Compound & Symmetry & Method & r2SCAN+U frequency of the lowest zone-center optical mode (imaginary reported as negative) [1/cm] & r2SCAN+U maximum zone-center phonon frequency without the nonanalytic correction [1/cm] & Minimum phonon frequency over cell-doubling q-points calculated with r2SCAN+U (negative values indicate imaginary modes) [1/cm] & Largest imaginary phonon frequency (r2SCAN+U, reported as negative, 0 if none) [1/cm] & Maximum phonon frequency ω$_{max}$ calculated with r²SCAN+U [1/cm] & Average vibrational frequency from r2SCAN with a Hubbard U correction [1/cm] \\
\hline
Ni3MnO4 & Cmmm & harmonic phonons (r2SCAN+U, with PBEsol+U's Born charges) & 168 & 546 & 122 & 0 & 560 & 310 \\
Li$_{4}$WO$_{5}$ & Cm, #8 & r2SCAN+U, harmonic & 54 & 852 & 27 & 0 & 867 & 395 \\